Calculated properties

intermetallic HfZr3Re8 in P3m1 / DFT-r2SCAN / conventional cell volume: 207.2 Å³ / number of formula units Z: 1 / volume per atom: 17.27 Å³
AuZn2AlPo4 in I-4 / r2SCAN+rVV10 / conventional cell volume: 512.5 Å³ / number of formula units Z: 2